A (114)-oriented surface of MgZr3Zn4 in I4/mmm was studied in r²SCAN, where its workfunction equals 4.27 eV.
HfTiBi4 in I422 was studied in r²SCAN+rVV10, where its free-carrier plasma frequency equals 2.41 eV, its root mean square (RMS) electron velocity on the Fermi surface equals 4.19 ×10⁵ m/s, its ρλ equals 37.6 ×10⁻¹⁶ Ω m², its smallest principal plasma frequency equals 2.06 eV, its ħω_p (max) equals 2.98 eV and its product of bulk resistivity and mean free path (ρ_0λ) along the optimal axis equals 25.2 ×10⁻¹⁶ Ω m².
The (0001) surface of ScRhGe in P-62m (ending in Rh3Ge2 over Sc3Ge) was studied in r²SCAN, where its workfunction equals 4.75 eV.
LiAg2Bi3S6 in C2/m was studied in HSE, where its calculated VBM–CBM gap equals 1.20 eV.